1. As2Ga2In2O11 (P321): r²SCAN+rVV10 theoretical bandgap energy 1.6 eV
2. C14H16N14Zn (C2/m): HSE06 theoretical bandgap energy 4.8 eV
3. V6O11 (P-1): HSE06 theoretical bandgap energy 0.0 eV
4. titanium molybdenum carbide (Ti4MoC5) (I4/m): r2SCAN theoretical bandgap energy 0.0 eV
5. lithium gold chloride (LiAuCl2) (I-42d), lattice fixed to that of LiAgCl2: PBE0 theoretical bandgap energy 3.2 eV
6. Ta-Rh-Ni compound TaRhNi4 (F-43m), +1.5% (001) biaxial strain: BLYP theoretical bandgap energy 0.0 eV
7. bismuth chromium sulfide (Bi4CrS7) (C2/m): HSE06 theoretical bandgap energy 0.8 eV
8. NaSr2ReN4 (P21/m): HSE06 theoretical bandgap energy 3.2 eV